First-principles data

## CoFe8 intermetallic [I4/mmm]
HISS results
volume of the conventional unit cell (18 atoms): 181.9 Å³
volume per atom: 10.11 Å³

## KN3 [R-3m]
SevenNet-l3i5+D3(BJ) (machine-learned potential) results
volume of the conventional unit cell (hexagonal axes, 12 atoms): 249.0 Å³

## BaCaZnSe3 (barium calcium zinc selenide) [P21/m]
r2SCAN results
volume of the conventional unit cell (Z = 2): 332.0 Å³

## RhNbO4 [I41md]
PET-MAD-S 1.6 (machine-learned potential) results
volume of the conventional unit cell: 269.1 Å³
number of formula units Z: 4

## PbGa2Te4 [Cccm]
HSE06 results
volume of the conventional unit cell (Z = 4): 907.5 Å³
volume per atom: 32.41 Å³

## Al3BP4 [Cm]
GFN1-xTB (tight binding) results
volume of the conventional unit cell: 304.4 Å³
number of atoms in the cell: 16
volume per atom: 19.02 Å³

## YAl3InN5 (yttrium aluminum indium nitride) [Imm2]
PBEsol results
volume of the conventional unit cell: 208.5 Å³
number of atoms in the cell: 20

## PtTiCuAl intermetallic [P42/mmc]
HSE06 results
remark: doubtful
volume of the conventional unit cell (8 atoms): 113.7 Å³
volume per atom: 14.22 Å³

## Ti3Se2 [I4/mmm]
r2SCAN+rVV10 results
volume of the conventional unit cell: 185.9 Å³
number of atoms in the cell: 10

## LuVN2 (lutetium vanadium nitride) [P63/mmc]
r2SCAN results
volume of the conventional unit cell (8 atoms): 85.22 Å³

## InSrN (indium strontium nitride) [P42/mmc]
PBE results
volume of the conventional unit cell: 136.3 Å³
number of atoms in the cell: 6

## SrTaNO2 [Ima2]
r2SCAN results
volume of the conventional unit cell (20 atoms): 263.1 Å³

## ScGaO3 (scandium gallium oxide) [P63cm]
r2SCAN results
volume of the conventional unit cell: 326.7 Å³
number of atoms in the cell: 30

## Ba2LaTaO6 (barium lanthanum tantalum oxide) [R-3]
PBEsol results
volume of the conventional unit cell (hexagonal axes): 475.7 Å³
number of atoms in the cell: 30

## Mo13Fe3Pt16 intermetallic [Cmmm]
r2SCAN results
volume of the conventional unit cell: 958.1 Å³
number of atoms in the cell: 64
volume per atom: 14.97 Å³

## KTlBr4 (potassium thallium bromide) [Pnna]
r2SCAN+rVV10 results
volume of the conventional unit cell: 838.8 Å³
number of atoms in the cell: 24

## K3ScNb2O8 (potassium scandium niobium oxide) [P-3m1]
MACE-MPA-0 (machine-learned potential) results
volume of the conventional unit cell (14 atoms): 242.2 Å³

## RuPd2NiSi8 (ruthenium palladium nickel silicide) [Cm]
PBE results
volume of the conventional unit cell (24 atoms): 364.8 Å³

## SrPdAuSi2 [I-4m2]
r2SCAN results
volume of the conventional unit cell: 191.1 Å³
number of atoms in the cell: 10

## Cs2SnI6 double perovskite
PET-MAD-S 1.6+D3(BJ) (machine-learned potential) results
volume of the conventional unit cell: 1549 Å³
number of atoms in the cell: 36

## SiSe2 [I-42d]
WC results
volume of the conventional unit cell (12 atoms): 303.8 Å³
volume per atom: 25.32 Å³

## CuAlNBr [R3m]
PBE results
volume of the conventional unit cell (hexagonal axes, 12 atoms): 219.0 Å³

## Ca2Bi2(PO4)3Cl [Cm]
r2SCAN results
volume of the conventional unit cell: 610.4 Å³
number of atoms in the cell: 40
volume per atom: 15.26 Å³

## MgRhCuIn intermetallic [Pmmm]
MACE-MPA-0 (machine-learned potential) results
volume of the conventional unit cell: 64.36 Å³
number of atoms in the cell: 4